{"formula": "NbVNi₆", "sg": "Pmm2, #25", "xc": "r2SCAN", "Drude plasma energy ħΩ_p [eV]": 3.11, "rms Fermi velocity ⟨v_F²⟩^(1/2) [×10⁵ m/s]": 2.34, "ρλ [×10⁻¹⁶ Ω m²]": 13.7, "smallest intraband plasma frequency [eV]": 2.57, "highest plasma frequency ωp in any direction [eV]": 3.42, "figure of merit ρλ along the optimal transport axis [×10⁻¹⁶ Ω m²]": 11.1}
{"formula": "Zr₂PdH₂", "sg": "I4/mmm, #139", "xc": "r2SCAN", "Drude plasma energy ħΩ_p [eV]": 4.82, "rms Fermi velocity ⟨v_F²⟩^(1/2) [×10⁵ m/s]": 4.16, "ρλ [×10⁻¹⁶ Ω m²]": 9.48, "smallest intraband plasma frequency [eV]": 4.74, "highest plasma frequency ωp in any direction [eV]": 4.85, "figure of merit ρλ along the optimal transport axis [×10⁻¹⁶ Ω m²]": 9.42}
{"formula": "Sc4AuSnN", "sg": "Cmcm", "xc": "r2SCAN", "Drude plasma energy ħΩ_p [eV]": 1.61, "rms Fermi velocity ⟨v_F²⟩^(1/2) [×10⁵ m/s]": 1.85, "ρλ [×10⁻¹⁶ Ω m²]": 40.6, "smallest intraband plasma frequency [eV]": 1.49, "highest plasma frequency ωp in any direction [eV]": 1.73, "figure of merit ρλ along the optimal transport axis [×10⁻¹⁶ Ω m²]": 38.3}
{"formula": "Ra₄YMn₃O₁₂", "sg": "R3̄m, #166", "xc": "r²SCAN+U", "Drude plasma energy ħΩ_p [eV]": 0.76, "rms Fermi velocity ⟨v_F²⟩^(1/2) [×10⁵ m/s]": 0.67, "ρλ [×10⁻¹⁶ Ω m²]": 66.9, "smallest intraband plasma frequency [eV]": 0.63, "highest plasma frequency ωp in any direction [eV]": 0.81, "figure of merit ρλ along the optimal transport axis [×10⁻¹⁶ Ω m²]": 61.1}
{"formula": "Y₆Ge₂Se₃S", "sg": "C2/m, #12", "xc": "r2SCAN", "Drude plasma energy ħΩ_p [eV]": 3.88, "rms Fermi velocity ⟨v_F²⟩^(1/2) [×10⁵ m/s]": 7.09, "ρλ [×10⁻¹⁶ Ω m²]": 23.8, "smallest intraband plasma frequency [eV]": 3.63, "highest plasma frequency ωp in any direction [eV]": 4.03, "figure of merit ρλ along the optimal transport axis [×10⁻¹⁶ Ω m²]": 21.9}
{"formula": "HfPd₄Zn₃", "sg": "Pmma, #51", "xc": "r2SCAN", "Drude plasma energy ħΩ_p [eV]": 3.93, "rms Fermi velocity ⟨v_F²⟩^(1/2) [×10⁵ m/s]": 5.68, "ρλ [×10⁻¹⁶ Ω m²]": 19.5, "smallest intraband plasma frequency [eV]": 2.58, "highest plasma frequency ωp in any direction [eV]": 4.48, "figure of merit ρλ along the optimal transport axis [×10⁻¹⁶ Ω m²]": 15.5}
{"formula": "RhPd₂Pt₆", "sg": "C2/m, #12", "xc": "r2SCAN", "Drude plasma energy ħΩ_p [eV]": 7.02, "rms Fermi velocity ⟨v_F²⟩^(1/2) [×10⁵ m/s]": 4.98, "ρλ [×10⁻¹⁶ Ω m²]": 5.53, "smallest intraband plasma frequency [eV]": 6.54, "highest plasma frequency ωp in any direction [eV]": 7.33, "figure of merit ρλ along the optimal transport axis [×10⁻¹⁶ Ω m²]": 5.02}
{"formula": "Hf3Mo2Ag", "sg": "P4/mmm", "xc": "r2SCAN", "Drude plasma energy ħΩ_p [eV]": 4.49, "rms Fermi velocity ⟨v_F²⟩^(1/2) [×10⁵ m/s]": 4.18, "ρλ [×10⁻¹⁶ Ω m²]": 11.0, "smallest intraband plasma frequency [eV]": 3.68, "highest plasma frequency ωp in any direction [eV]": 4.85, "figure of merit ρλ along the optimal transport axis [×10⁻¹⁶ Ω m²]": 9.37}
{"formula": "NbPd₅As", "sg": "P4/mmm, #123", "xc": "r2SCAN", "Drude plasma energy ħΩ_p [eV]": 2.68, "rms Fermi velocity ⟨v_F²⟩^(1/2) [×10⁵ m/s]": 2.59, "ρλ [×10⁻¹⁶ Ω m²]": 19.4, "smallest intraband plasma frequency [eV]": 2.09, "highest plasma frequency ωp in any direction [eV]": 2.93, "figure of merit ρλ along the optimal transport axis [×10⁻¹⁶ Ω m²]": 15.7}
{"formula": "La₆GaSi₂", "sg": "Immm, #71", "xc": "r2SCAN", "Drude plasma energy ħΩ_p [eV]": 1.55, "rms Fermi velocity ⟨v_F²⟩^(1/2) [×10⁵ m/s]": 1.84, "ρλ [×10⁻¹⁶ Ω m²]": 40.6, "smallest intraband plasma frequency [eV]": 1.27, "highest plasma frequency ωp in any direction [eV]": 1.71, "figure of merit ρλ along the optimal transport axis [×10⁻¹⁶ Ω m²]": 33.1}
{"formula": "Na₂PuSnTe₄", "sg": "P2/m, #10", "xc": "r²SCAN+rVV10", "Drude plasma energy ħΩ_p [eV]": 1.88, "rms Fermi velocity ⟨v_F²⟩^(1/2) [×10⁵ m/s]": 3.40, "ρλ [×10⁻¹⁶ Ω m²]": 50.1, "smallest intraband plasma frequency [eV]": 1.23, "highest plasma frequency ωp in any direction [eV]": 2.28, "figure of merit ρλ along the optimal transport axis [×10⁻¹⁶ Ω m²]": 34.9}
{"formula": "In₈GaBi₂", "sg": "C2/m, #12", "xc": "r2SCAN", "Drude plasma energy ħΩ_p [eV]": 5.10, "rms Fermi velocity ⟨v_F²⟩^(1/2) [×10⁵ m/s]": 8.30, "ρλ [×10⁻¹⁶ Ω m²]": 16.7, "smallest intraband plasma frequency [eV]": 4.52, "highest plasma frequency ωp in any direction [eV]": 5.61, "figure of merit ρλ along the optimal transport axis [×10⁻¹⁶ Ω m²]": 14.5}